Computed values

With r²SCAN, we obtain for CdAl2Se2S2 [C2, #5] a volume of the unit cell of 341.2 Å³ and a number of formula units Z of 2.
Calculations on rock-salt LiCl with PBE yield a volume of the unit cell of 136.5 Å³, a number of formula units Z of 4 and a volume per atom of 17.06 Å³.
With optPBE-vdW, we obtain for Al4P3As [Amm2] a volume of the unit cell (16 atoms) of 346.1 Å³ and a volume per atom of 21.63 Å³.
With r²SCAN, we obtain for YMgO [Cmce, #64] a volume of the unit cell (Z = 8) of 504.0 Å³.
With SevenNet-0+D3(BJ) (machine-learned potential), we obtain for Zr2S4Br3Cl [P1] a volume of the unit cell (10 atoms) of 243.6 Å³ and a volume per atom of 24.36 Å³.
Calculations on LuNbO4 [P21] with PBEsol yield a volume of the unit cell (Z = 2) of 137.9 Å³.
Calculations on LiNO3 [R3m, #160] with PBE+D3(BJ) yield a volume of the unit cell (hexagonal axes) of 169.6 Å³ and a number of formula units Z of 3.
With PBEsol, we obtain for CuAuHgSiSe4 [I-4, #82] a volume of the unit cell of 374.4 Å³ and a number of atoms in the cell of 16.
With r2SCAN+rVV10, we obtain for Cs2AgCuBr5 [P4/mmm, #123] a volume of the unit cell of 297.9 Å³ and a number of formula units Z of 1.
Calculations on β-tridymite SiO2 [P6_3/mmc, #194] with rigid-ion Morse (force field) yield a volume of the unit cell (Z = 4) of 204.1 Å³.
With r²SCAN, we obtain for Sn3GeC2 [I-4m2] a volume of the unit cell of 236.9 Å³ and a number of formula units Z of 2.
With r²SCAN, we obtain for Si2BP [I-42d, #122] a volume of the unit cell of 243.2 Å³ and a number of formula units Z of 4.